Formula, Space group, Method, Remark, Result
AgMo, "Cmmm, orthorhombic", SCAN, -, cell volume V 64.04 Å³; number of atoms in the cell 4; volume per atom 16.01 Å³
Ga₄AsBi₃, "P4̄3m, cubic", DFT-r2SCAN, -, cell volume V (8 atoms) 236.0 Å³; volume per atom 29.49 Å³
Cd₆S₃Se₂Te, "P2/m, monoclinic", PET-OMat-S (machine-learned potential), -, cell volume V (12 atoms) 291.2 Å³; volume per atom 24.26 Å³
Cd4HgTe5, Imm2, PBE+D3, -, cell volume V 700.5 Å³; number of atoms in the cell 20
Fe2MnGa, Fm-3m, DFT-PBEsol, -, cell volume V 177.0 Å³; number of formula units Z 4; volume per atom 11.06 Å³
Ga6NP5, Pmm2, DFT-r2SCAN, -, cell volume V 222.8 Å³; number of formula units Z 1; volume per atom 18.56 Å³
ordered Zr₀.₆Ti₀.₄O₂, "I4/mmm, tetragonal", rigid-ion Morse (force field), -, cell volume V 319.5 Å³; number of atoms in the cell 30; volume per atom 10.65 Å³
Si2N2O, Cmc21, DFT-PBE, -, cell volume V (20 atoms) 245.6 Å³; volume per atom 12.28 Å³
Al₆Ag, "C2/m, monoclinic", DFT-PBEsol, -, cell volume V (Z = 2) 229.5 Å³
C₂₄H₁₄N₂O₂S₂, "P2₁/c, monoclinic", r²SCAN+D3(BJ), -, cell volume V 880.2 Å³; number of atoms in the cell 88
FeLuSi, "P6̄2m, hexagonal", DFT-HSE06, doubtful: the cell isn't fully relaxed, cell volume V (Z = 3) 158.5 Å³
ε-FeSi, P213, "PET-OMat (a learned potential that was trained on PBE), at its own relaxed structure and not DFT's", -, cell volume V (8 atoms) 87.92 Å³
ordered Zr₂Ge₀.₅Si₀.₅, "P4/mcc, tetragonal", DFT-r2SCAN, -, cell volume V (12 atoms) 236.6 Å³; volume per atom 19.72 Å³
CdMg4S4Se, I-4m2, DFT (LDA), -, cell volume V 469.6 Å³; number of atoms in the cell 20
Rb₂GeCl₃Br, "Fmm2, orthorhombic", DFT-r2SCAN, -, cell volume V 916.3 Å³; number of formula units Z 4
AlInTe₃, "R32, rhombohedral", DFT-r2SCAN, -, cell volume V (hexagonal axes) 895.6 Å³; number of formula units Z 6